Simulation summary

formula, symmetry, method, remark, result
cubic Pd1 Pt1 Si1, "F4̄3m, #216", PET-OMat-S (machine-learned potential), -, unit cell volume (12 atoms) 188.2 Å³
L12 ScPt3, Pm-3m, WC, -, unit cell volume (4 atoms) 62.07 Å³; volume per atom 15.52 Å³
magnetite (Fe3O4), Fd-3m, SevenNet-0 (machine-learned potential), -, volume of the unit cell 627.3 Å³; number of formula units Z 8; volume per atom 11.20 Å³
K2BC3N3, Fdd2, r2SCAN, -, unit cell volume (72 atoms) 1278 Å³
orthorhombic Hf1 Ir6 Y5, "Cmmm, #65", r2SCAN, -, unit cell volume (Z = 2) 467.8 Å³
orthorhombic Co1 Ru5 Ta1 W1, "Immm, #71", LDA, -, unit cell volume 215.3 Å³; number of atoms in the cell 16; volume per atom 13.46 Å³
rhombohedral Ga1 O6 Sc3, "R3, #146", PBEsol, -, "volume of the unit cell (hexagonal axes, 30 atoms) 333.2 Å³"
hexagonal Ga1 Si1 Y1, "P6̄2m, #189", SevenNet-l3i5 (machine-learned potential), -, cell volume V (9 atoms) 180.9 Å³; volume per atom 20.10 Å³
D022 niobium trialuminide, -, HSE06, -, volume of the conventional unit cell (Z = 2) 125.8 Å³; volume per atom 15.72 Å³
CuAgPO3, Pc, r2SCAN, -, conventional cell volume 357.2 Å³; number of formula units Z 4
cubic Cs3Sb, Fm-3m, HSE06, -, unit cell volume (Z = 4) 792.5 Å³; volume per atom 49.53 Å³
V4Ni2N, Fd-3m, r2SCAN, -, unit cell volume 1253 Å³; number of formula units Z 16
trigonal Cl6 V1 Zr1, "P3̄1m, #162", r2SCAN+D4, -, volume of the conventional unit cell 211.0 Å³; number of formula units Z 1; volume per atom 26.38 Å³
monoclinic Ge3 O8 Sr2, "C2/m, #12", r2SCAN, -, unit cell volume (26 atoms) 330.3 Å³
hexagonal Hf1 N4 Nb2 W1, "P6̄m2, #187", PET-OMat-S (machine-learned potential), -, unit cell volume (Z = 1) 87.29 Å³; volume per atom 10.91 Å³
cubic K1 S3 U1, "Pm3̄m, #221", r2SCAN+rVV10, -, unit cell volume 138.2 Å³; number of formula units Z 1
tetragonal Ge7 Si3, "I4̄m2, #119", r2SCAN, -, unit-cell volume 438.3 Å³; number of formula units Z 2; volume per atom 21.92 Å³
monoclinic As1 N1 O1 Si2, "P2₁, #4", r2SCAN, -, unit-cell volume 155.5 Å³; number of formula units Z 2
trigonal As2 Ca4 S1, "P3m1, #156", LDA, -, unit cell volume 236.9 Å³; number of formula units Z 1
CdHgZn8Se6Te4, C2, HSE06, -, unit cell volume 1061 Å³; number of formula units Z 2
Co2TiGe, Fm-3m, r2SCAN, -, volume of the conventional unit cell 195.5 Å³; number of atoms in the cell 16
alpha-NbPd₃, -, r2SCAN, -, volume of the unit cell (8 atoms) 122.2 Å³; volume per atom 15.28 Å³
Ca13Bi3Se4I9, R3, r2SCAN, -, volume of the unit cell (hexagonal axes) 3024 Å³; number of formula units Z 3; volume per atom 34.76 Å³
rhombohedral Hf1 Se6 Sn1 Zr1, "R3, #146", rVV10, -, "volume of the unit cell (hexagonal axes, Z = 3) 717.2 Å³; volume per atom 26.56 Å³"
monoclinic C1 Ge2 Si4 Sn1, "Cm, #8", HSE06, -, unit cell volume 311.4 Å³; number of atoms in the cell 16
hexagonal Hf1 N6 V5, "P6̄m2, #187", PBEsol, -, unit cell volume 106.0 Å³; number of formula units Z 1
hexagonal Ge1 Pd6 Sn2, "P6̄2m, #189", r2SCAN, -, unit cell volume 147.7 Å³; number of formula units Z 1; volume per atom 16.41 Å³
tetragonal C1 Co2 Ru1 Sc1, "P4/mmm, #123", HISS, doubtful, volume of the conventional unit cell 61.76 Å³; number of atoms in the cell 5
monoclinic Ga2 In1 N6 Sc3, "Cm, #8", r2SCAN, -, unit cell volume 262.6 Å³; number of formula units Z 2
SnSb, I-4m2, PET-OMat-S (machine-learned potential), -, conventional cell volume 116.7 Å³; number of formula units Z 2
D022 tantalum trialuminide, -, PBEsol, -, cell volume V (Z = 2) 124.6 Å³
monoclinic F10 Mn3 Ni2, "C2/m, #12", r2SCAN+U, -, volume of the conventional unit cell (Z = 2) 356.1 Å³; volume per atom 11.87 Å³